1. rhombohedral Tl3Tm3PaS8 (R-3m): r²SCAN+rVV10 size of the spin moment μS per protactinium atom with spin-orbit interaction, neglecting 4f moments 0.85 μ_B
2. monoclinic Rb2PmPuTe4 (P2/m): r²SCAN+rVV10 size of the spin moment μS per plutonium atom with spin-orbit interaction, neglecting 4f moments 4.80 μ_B